DFT results

Crystal	Space group	Functional	Result
Hf2NbCo2	Immm	r2SCAN	elastic stiffness C11 238 GPa; elastic stiffness C12 164 GPa; elastic stiffness C13 124 GPa; elastic stiffness C22 266 GPa; elastic stiffness C23 107 GPa; elastic stiffness C33 248 GPa
Mg3MoN3	Cmcm	r2SCAN	elastic stiffness C44 77.4 GPa; elastic stiffness C55 81.7 GPa; elastic stiffness C66 124 GPa